{"compound": "KY3ThCoNi2C9", "space_group": "Pc", "method": "r2SCAN meta-GGA", "cell volume per atom [Å3/atom]": 14}
{"compound": "orthorhombic Nb₆AlSn", "space_group": "No. 38", "method": "r2SCAN meta-GGA", "unscreened Drude plasma energy [eV]": 2.88, "minimum principal-axis bare plasma energy ħω_p,min [eV]": 2.28, "energy of the lowest plasmon mode [eV]": 19.65, "plasmonic figure of merit −ε′/ε″ at 633 nm": 0.00, "solar absorptance at zero transmittance [%]": 40, "daylight transmittance of a 10 nm film [%]": 19}
{"compound": "monoclinic Cr₃O₈", "space_group": "No. 12", "method": "r2SCAN+U+rVV10 and HSE06", "highest LO frequency of the IR-active modes [cm-1]": 1092}
{"compound": "orthorhombic BaZn₂Si₂O₇", "space_group": "No. 63", "system": "lanthanum incorporated on the barium sublattice", "method": "r2SCAN with HSE06 band edges", "remark": "further charges may be stable", "number of unpaired electrons per defect of charge +1": 0.00, "number of unpaired electrons per defect of charge 0": 1}
{"compound": "monoclinic BiGaTe", "space_group": "No. 6", "method": "r2SCAN+rVV10", "m*e (∥ layers) [m_e]": 0.21, "me* (DOS) [m_e]": 0.54, "conduction band effective density of states Nc at 300 K [cm^-3]": 1e+19, "energy offset of the second conduction band from the first [eV]": 0.02, "effective mass of holes [m_e]": 0.64, "in-plane hole effective mass [m_e]": 0.70}
{"compound": "Pd6CuTe", "space_group": "C2/m", "method": "r2SCAN meta-GGA", "density of states at the Fermi level [per eV per atom]": 0.42}
{"compound": "hexagonal La₂O₃", "system": "germanium incorporated on the lanthanum sublattice next to fluorine incorporated on the oxygen sublattice", "method": "HSE06 hybrid DFT", "remark": "a level of F_O(0) may be missing", "complex binding energy for neutral defects (positive = bound) [eV]": 2.65}
{"compound": "tetragonal BeCu₂GeS₄", "space_group": "No. 82", "method": "HSE06 hybrid DFT", "computed minimum direct energy gap [eV]": 2.527, "median photon energy hν for optical transitions [eV]": 7.048}
{"compound": "hexagonal Nb₂BP", "space_group": "No. 194", "method": "r2SCAN meta-GGA", "electric field gradient Vzz at Nb [×10²¹ V/m²]": -2.35, "quadrupole asymmetry parameter for niobium": 0.00, "unsigned quadrupole coupling constant (QCC) of Nb [MHz]": 18.2, "max. NQR freq. (Nb) [MHz]": 3.04, "electric field gradient Vzz at B [×10²¹ V/m²]": 0.12, "quadrupole asymmetry parameter for boron": 0.00}
{"compound": "orthorhombic Sr₂Pd₃As₃", "space_group": "No. 71", "method": "r2SCAN with the coupling to phonons", "r2SCAN electronic specific heat coefficient γ, including any spin-orbit correction [mJ/(mol K²)]": 8.66}
{"compound": "calcium ferrite-type SrIn₂O₄", "system": "-3% biaxial strain in the (010) plane", "method": "GGA-PBEsol", "remark": "doubtful: two programs disagree under PBEsol", "E(ε) − E(0) [meV/atom]": 19.14}
{"compound": "ReMn3As4", "space_group": "Pm", "method": "r2SCAN meta-GGA", "bulk elastic modulus [GPa]": 92}